{"compound": "BaInCuS₃", "space_group": "Cmcm, no. 63", "method": "WC", "volume of the conventional unit cell (24 atoms) [Å³]": 517.0, "volume per atom [Å³]": 21.54}
{"compound": "MgTiNi₄", "space_group": "F4̄3m, no. 216", "method": "LDA", "volume of the unit cell (24 atoms) [Å³]": 284.9}
{"compound": "AgTi", "space_group": "I41/amd", "method": "r2SCAN", "cell volume [Å³]": 137.9, "number of formula units Z": 4, "volume per atom [Å³]": 17.24}
{"compound": "calcite-type ScBO₃", "space_group": "R3̄c, no. 167", "method": "r²SCAN0", "volume of the conventional unit cell (hexagonal axes) [Å³]": 296.7, "number of formula units Z": 6}
{"compound": "AgAsO₃", "space_group": "R3m, no. 160", "method": "PBEsol", "remark": "doubtful", "volume of the unit cell (hexagonal axes, Z = 3) [Å³]": 209.6, "volume per atom [Å³]": 13.97}
{"compound": "HfGeF₆", "space_group": "Fm3̄m, no. 225", "method": "r2SCAN", "cell volume V [Å³]": 609.9, "number of formula units Z": 4, "volume per atom [Å³]": 19.06}
{"compound": "CsKLi₂Te₂", "space_group": "P4mm, no. 99", "method": "PET-OMat-S (machine-learned potential)", "unit cell volume [Å³]": 203.9, "number of formula units Z": 1}
{"compound": "Cs₂PdH₄", "space_group": "P4₂/mnm, no. 136", "method": "PBEsol", "unit cell volume (14 atoms) [Å³]": 327.0}
{"compound": "Pb₃P₄", "space_group": "P4̄3m, no. 215", "method": "LDA", "cell volume (Z = 1) [Å³]": 166.5, "volume per atom [Å³]": 23.79}
{"compound": "BaGe7N10", "space_group": "Pc", "method": "HSE06", "unit cell volume [Å³]": 501.5, "number of formula units Z": 2, "volume per atom [Å³]": 13.93}
{"compound": "Rh2Co3Ni", "space_group": "P3m1", "method": "SevenNet-0 (machine-learned potential)", "cell volume (Z = 1) [Å³]": 73.12, "volume per atom [Å³]": 12.19}
{"compound": "BaNi₂P₂", "space_group": "I4/mmm, no. 139", "method": "MACE-MPA-0 (machine-learned potential)", "cell volume (10 atoms) [Å³]": 186.6}
{"compound": "NiSiP₂", "space_group": "P4̄m2, no. 115", "method": "PET-OMat-S (machine-learned potential)", "conventional cell volume (4 atoms) [Å³]": 68.01}
{"compound": "KCa₂Ni₂Ru₄Si₂P₄", "space_group": "I4/mmm, no. 139", "method": "r2SCAN", "volume of the unit cell [Å³]": 513.3, "number of formula units Z": 2}
{"compound": "LiPd₄Bi", "space_group": "C2/m, no. 12", "method": "r2SCAN", "volume of the unit cell [Å³]": 194.5, "number of formula units Z": 2}
{"compound": "Ca₂ZnWN₄", "space_group": "I4̄, no. 82", "method": "r2SCAN", "volume of the unit cell (Z = 2) [Å³]": 239.7}
{"compound": "ZrSiC₂", "space_group": "R3m, no. 160", "method": "BLYP", "volume of the conventional unit cell (hexagonal axes) [Å³]": 167.3, "number of atoms in the cell": 12}
{"compound": "C₅H₅N₃S", "space_group": "P1̄, no. 2", "method": "rVV10", "unit-cell volume [Å³]": 293.3, "number of atoms in the cell": 28}
{"compound": "RuNi₃", "space_group": "Pmmn, no. 59", "method": "PBEsol", "unit cell volume [Å³]": 88.93, "number of atoms in the cell": 8}
{"compound": "Cu₃Au₈In₂", "space_group": "Cmmm, no. 65", "method": "r2SCAN", "unit cell volume [Å³]": 482.0, "number of formula units Z": 2}
{"compound": "Ti₂SnN", "space_group": "R3̄m, no. 166", "method": "r2SCAN", "conventional cell volume (hexagonal axes) [Å³]": 176.1, "number of atoms in the cell": 12}
{"compound": "VAu", "space_group": "Pmma, no. 51", "method": "HSE06", "unit cell volume (Z = 2) [Å³]": 60.26}
{"compound": "CoAgAl₂", "space_group": "P4mm, no. 99", "method": "MACE-MPA-0 (machine-learned potential)", "conventional cell volume (4 atoms) [Å³]": 57.71}
{"compound": "BaYAgSe₃", "space_group": "Cmcm, no. 63", "method": "r2SCAN", "cell volume V (24 atoms) [Å³]": 653.0}
{"compound": "MgSnSi₂O₆", "space_group": "R3, no. 146", "method": "rev-vdW-DF2", "unit cell volume (hexagonal axes, Z = 3) [Å³]": 394.7, "volume per atom [Å³]": 13.16}
{"compound": "ZrWTi₂", "space_group": "Fm3̄m, no. 225", "method": "LDA", "unit cell volume [Å³]": 263.9, "number of formula units Z": 4, "volume per atom [Å³]": 16.49}
{"compound": "NiO", "space_group": "Fm-3m", "method": "PBE", "remark": "not the ground state; doubtful", "unit cell volume (8 atoms) [Å³]": 75.33}
{"compound": "Ni₃Fe", "space_group": "P6₃/mmc, no. 194", "method": "PBEsol", "volume of the unit cell (8 atoms) [Å³]": 84.71}
{"compound": "Rb2SnBr4", "space_group": "Cmce", "method": "r²SCAN+rVV10", "cell volume V (28 atoms) [Å³]": 1096}
{"compound": "α-Nb₂C", "space_group": "Pnma, no. 62", "method": "r²SCAN-L", "conventional cell volume (12 atoms) [Å³]": 169.2, "volume per atom [Å³]": 14.10}
{"compound": "Sc₂Hf₃ZrAl₆", "space_group": "Imm2, no. 44", "method": "PET-OMAD-S (machine-learned potential)", "cell volume V (24 atoms) [Å³]": 445.9, "volume per atom [Å³]": 18.58}
{"compound": "Mn₂FeAl₂B₂", "space_group": "Cmmm, no. 65", "method": "SevenNet-0 (machine-learned potential)", "remark": "doubtful: it relaxed to a cell whose proportions differ from the given one's by over 8%", "cell volume V (14 atoms) [Å³]": 136.8}